crystal & space group & method & result \\
\hline
Li2CuRe3O12 & I422 & DFT-r2SCAN & unit-cell volume 5044 Å³; number of formula units Z 8 \\
tetragonal Lu₂NbVO₈ & I4̄ & DFT-HSE06 & unit-cell volume (24 atoms) 282.5 Å³ \\
double perovskite Ba₂NiOsO₆ & - & r²SCAN+U & unit-cell volume 522.0 Å³; number of atoms in the cell 40; volume per atom 13.05 Å³ \\
V3WRu2 & Cmmm & DFT-PBEsol & unit-cell volume (Z = 4) 323.1 Å³; volume per atom 13.46 Å³ \\
rhombohedral ThPtAl₄Ge₂ & R3̄m & DFT-r2SCAN & unit-cell volume (hexagonal axes, Z = 3) 482.4 Å³ \\
tetragonal Ir₃In₂Al & P4/mmm & r²SCAN+SOC & unit-cell volume 93.99 Å³; number of atoms in the cell 6 \\
Heusler Ru₂VGa & - & DFT-r2SCAN & unit-cell volume 213.1 Å³; number of formula units Z 4 \\
Ga2PAs & P3m1 & DFT (LDA) & unit-cell volume 84.61 Å³; number of atoms in the cell 4; volume per atom 21.15 Å³ \\